- Rb3Ac(AsO4)2 (No. 164): r2SCAN As–O nearest-neighbor distance 1.65 Å, Ac–O nearest-neighbor distance 2.46 Å, Rb–O nearest-neighbor distance 2.64 Å